{"compound": "tetragonal SrCuZnGa2", "space_group": "#119", "method": "DFT (r2SCAN)", "electronic density of states near the Fermi level (within about 0.2 eV) [states/eV per atom]": 0.421, "directionally averaged bare plasma frequency [eV]": 5.868, "ħω_p,ab [eV]": 5.688, "intraband plasma energy for polarisation parallel to the c axis [eV]": 6.212, "mean ρ0 × λ over crystal directions [10⁻¹⁶ Ω m²]": 11.71, "resistivity–mean free path product in the basal plane [10⁻¹⁶ Ω m²]": 11.49}
{"compound": "SrPt3In2", "space_group": "P6/mmm", "system": "on the lattice of SrPt3Al2", "method": "SCAN", "remark": "doubtful", "electronic density of states near the Fermi level (within about 0.2 eV) [states/eV per atom]": 0.285}
{"compound": "Ag2Ga2S3Te", "space_group": "P3m1", "method": "rVV10", "electronic density of states near the Fermi level (within about 0.2 eV) [states/eV per atom]": 0.350}
{"compound": "AgCu2Sn4", "system": "slab cut parallel to the (10-11) plane, about 7 Å thick (on the ordered crystal's own axes), with Al for the outermost Sn", "method": "optPBE-vdW", "electronic density of states near the Fermi level (within about 0.2 eV) [states/eV per atom]": 0.356}
{"compound": "hexagonal Fe2Si", "space_group": "#189", "method": "DFT (PBEsol)", "electronic density of states near the Fermi level (within about 0.2 eV) [states/eV per atom]": 0.683, "spin polarisation of the electronic states near the Fermi level [%]": -53.68, "max. atomic spin moment ms [μ_B]": 2.172}
{"compound": "CaRuSn", "system": "slab cut parallel to the (100) plane, about 9 Å thick (on the ordered crystal's own axes), with Cd for the outermost Ca", "method": "DFT (PBEsol)", "remark": "doubtful: a label or description may not fit the structure that was computed", "electronic density of states near the Fermi level (within about 0.2 eV) [states/eV per atom]": 0.873}
{"compound": "hexagonal LuAuSi (11-20) surface", "space_group": "#187", "system": "4.3 Å film", "method": "hybrid DFT (HSE06)", "remark": "doubtful", "electronic density of states near the Fermi level (within about 0.2 eV) [states/eV per atom]": 0.658}
{"compound": "tetragonal YNi4Sn6 (1 0 0) surface", "space_group": "#121", "system": "10.1 Å film", "method": "DFT (PBEsol)", "electronic density of states near the Fermi level (within about 0.2 eV) [states/eV per atom]": 0.580}
{"compound": "tetragonal Bi2CuO4 (1 0 0) surface", "space_group": "#139", "system": "7.8 Å film", "method": "hybrid DFT (HSE06)", "electronic density of states near the Fermi level (within about 0.2 eV) [states/eV per atom]": 0.259}
{"compound": "TaMoB2", "space_group": "Amm2", "method": "DFT (LDA)", "electronic density of states near the Fermi level (within about 0.2 eV) [states/eV per atom]": 0.369, "average band velocity magnitude at EF [10⁵ m/s]": 5.704}
{"compound": "Hf3Zn2", "space_group": "P4/mmm", "system": "(110) surface, 6.8 Å film", "method": "hybrid DFT (HSE06)", "electronic density of states near the Fermi level (within about 0.2 eV) [states/eV per atom]": 0.584}
{"compound": "monoclinic ZnHfNbC", "space_group": "#10", "method": "r2SCAN+SOC", "electronic density of states near the Fermi level (within about 0.2 eV) [states/eV per atom]": 0.498}